Computed values

Q: What does DFT (r2SCAN) give for a (110)-oriented tetragonal Ta$_4$Rh$_5$ surface in I4/mmm (top layer half a plane of Rh, then 2 Ta)?
A: The surface energy is 2.72 J/m2.

Task: estimate the DFT (r2SCAN) result for a (100)-oriented triclinic Rb$_4$TlZr$_7$Ti$_4$Nb$_7$O$_{42}$ surface in P1 (remark: may be polar).
Answer: surface energy 0.31 J/m2

Q: What does DFT (r2SCAN) give for a (31$\bar{1}$)-oriented monoclinic HfZrCu surface in C2/m?
A: The surface energy is 2.06 J/m2.

Task: estimate the PET-OMat-S (machine-learned potential) result for a (110)-oriented orthorhombic Fe$_2$CoPtB$_2$ surface in Fmm2 (7.4 Å thick film).
Answer: surface energy 1.96 J/m2

Q: What does DFT (r2SCAN) give for the (0001) surface of Ba2SrPd2 in R-3?
A: The surface energy is 0.47 J/m2.

Q: What does r2SCAN+rVV10 give for a (102)-oriented chalcopyrite CdSiAs$_2$ surface?
A: The surface energy is 0.79 J/m2.

Q: What does EAM (force field) give for a (100)-oriented tetragonal Zr$_4$Ag$_3$ surface in I4/mmm (6.7 Å thick film)?
A: The surface energy is 1.42 J/m2.

Q: What does DFT (r2SCAN) give for a (101)-oriented tetragonal CuZn$_2$AlS$_4$ surface in I$\bar{4}$2m?
A: The surface energy is 0.64 J/m2.